{"compound": "Pt4B3", "space_group": "P-3m1", "method": "DFT (r2SCAN)", "average volume per atom [Å³/atom]": 11.9}